tetragonal Nb4O10Ta9 (space group P4/mmm)
functional: Meep, on r2SCAN
contrast of the mask's dense lines: 95.1 %
mask's difference in best focus between two pitches: 7.2 nm

orthorhombic In9Nd11Ru4 (space group Cmmm)
functional: Meep, on r2SCAN
contrast of the mask's dense lines: 92.6 %
mask's difference in best focus between two pitches: 12.7 nm